Simulation summary

Al4IrY2Ge2 in No. 139
functional: DFT-r2SCAN
ε2 at 3 eV excluding the intraband (Drude) term: 15
ε2 at 5 eV excluding the intraband (Drude) term: 13

Mn2VTa in No. 51
functional: DFT-r2SCAN
ε2 at 0.5 eV excluding the intraband (Drude) term: 42
ε2 at 0.75 eV excluding the intraband (Drude) term: 39
ε2 at 1 eV excluding the intraband (Drude) term: 34
ε2 at 1.25 eV excluding the intraband (Drude) term: 28
ε2 at 1.5 eV excluding the intraband (Drude) term: 26
ε2 at 2 eV excluding the intraband (Drude) term: 26

BiSn3Ni12 in No. 123
functional: DFT-r2SCAN
ε2 at 3 eV excluding the intraband (Drude) term: 8.9
ε2 at 5 eV excluding the intraband (Drude) term: 9.5

Ga5Cu in No. 140
functional: DFT-r2SCAN
ε2 at 3 eV excluding the intraband (Drude) term: 11
ε2 at 5 eV excluding the intraband (Drude) term: 3.4